Simulation summary

Crystal	Symmetry	Case	Method	Remark	Result	observed
Cu2PdSi	I-4m2, no. 119	-	r2SCAN meta-GGA	-	DOS(EF) 0.37 per eV per atom	-
Sr2GeNAs(010) surface	P21/m, no. 11	7.9 Å thin film	r2SCAN meta-GGA	-	conduction band minimum below the vacuum level 2.6 eV	-
IrSn2 on a CdTe(001) substrate	-	-	r2SCAN meta-GGA	-	interfacial energy per unit area (γ_int) 0.88 J/m^2	-
tetragonal Na3SbS4	P-421c	-	DFT (PBEsol)	-	formation enthalpy -0.8 eV/atom	-
geikielite (magnesium metatitanate)	R-3, no. 148	-	r2SCAN meta-GGA	-	average linear thermal expansion coefficient at 100 K 2.3 10⁻⁶/K; average linear thermal expansion coefficient at 200 K 6.2 10⁻⁶/K; average linear thermal expansion coefficient at 300 K 8.2 10⁻⁶/K; average linear thermal expansion coefficient at 400 K 9.2 10⁻⁶/K; average linear thermal expansion coefficient at 500 K 9.7 10⁻⁶/K; average linear thermal expansion coefficient at 700 K 10.2 10⁻⁶/K	linear thermal expansion coefficient = 9.2 10⁻⁶/K (313 to 673 K, commercial dielectric ceramic grade)
Y3Au3Bi4	I-43d, no. 220	temp. 300 K	r2SCAN+rVV10	-	median heat-carrier MFP 51 nm; median vg (heat carriers) 1.7 km/s; κ-weighted median phonon relaxation time 28 ps	-
BaAg2In9	P6/mmm, no. 191	-	r2SCAN meta-GGA	-	formation enthalpy -0.1 eV/atom	-
AgInSe2	R-3m	electrons	r2SCAN + SOC	The undoped crystal's own electrons and holes change the coefficient by 10 μV/K or more up to 10²⁰ per cm³ at 300 K, up to 10²⁰ at 600 K and up to 10²⁰ at 900 K, and the second set's often at heavier doping and lower temperature too. Those values, of which some even have their sign reversed, hang on the overlap, and on giving electrons and holes the same relaxation time. r2SCAN can close a real gap. HSE06 gives these bands a gap of 0.15 eV	thermoelectric power at 600 K and a carrier density of 1e+18 cm⁻³ 37 μV K⁻¹; thermoelectric power at 600 K and a carrier density of 1e+19 cm⁻³ 35 μV K⁻¹; thermoelectric power at 600 K and a carrier density of 1e+20 cm⁻³ 16 μV K⁻¹; thermoelectric power at 600 K and a carrier density of 1e+21 cm⁻³ -40 μV K⁻¹	-
Sc4Ni3Pd	R-3m, no. 166	-	r2SCAN meta-GGA	-	nearest-neighbour Sc–Ni distance 2.69 Å; nearest-neighbour Sc–Pd distance 2.78 Å	-
non-crystalline Si–N (64 at.% Si and 36 at.% N, mass density 2.738 g cm⁻³)	-	-	r2SCAN meta-GGA	a learned potential made the glass	DC dielectric constant 13.698	-
Li2Sn3Br8	C2/m, no. 12	-	r2SCAN+rVV10	-	electron DOS effective mass 0.66 m₀; effective conduction band density of states (300 K) 1.4e+19 per cm³; energy of the next conduction band above the lowest one 0.59 eV; mh* 1.4 m₀; density-of-states mass md* for holes 2.3 m₀; NV (300 K) 8.5e+19 per cm³	-
Gd2Pt	Pnma	-	r2SCAN meta-GGA	-	real relative permittivity (n² − k²) at 633 nm -2.3; ε″(633 nm) 16	-